## ZrVPt4Ga2 (P-3m1, #164), 2 + 2 superlattice
DFT-LDA results
V/N: 15.8 Å³ per atom

## InGa3Al2As2Sb4 (P1), +1% uniaxial strain along [010]
HSE results
computed band gap: 0.96 eV